Simulation summary

1. C8H12 (#15): r²SCAN+D3(BJ) volume of the conventional unit cell (80 atoms) 643.9 Å³
2. CaFeVO5 (#15): r²SCAN+U volume of the conventional unit cell (32 atoms) 394.6 Å³
3. fluorite-type PtAl2 (#225): hybrid DFT (HSE06) volume of the conventional unit cell 205.9 Å³, number of atoms in the cell 12
4. Zn4NiMnGa2 (#123): DFT (r2SCAN) (remark: not the ground state) volume of the conventional unit cell 113.4 Å³, number of formula units Z 1
5. KTaWO6 (Cc): hybrid DFT (HSE06) volume of the conventional unit cell (36 atoms) 527.4 Å³
6. Mo2Ni3Ge (#166): DFT (r2SCAN) volume of the conventional unit cell (hexagonal axes) 223.2 Å³, number of atoms in the cell 18, volume per atom 12.40 Å³
7. LiAgHgSiSe3Te (P1): r²SCAN+SOC volume of the conventional unit cell (Z = 1) 209.8 Å³
8. Cd2Hg3Se2Te3 (#8): DFT (PBE) volume of the conventional unit cell 678.6 Å³, number of formula units Z 2, volume per atom 33.93 Å³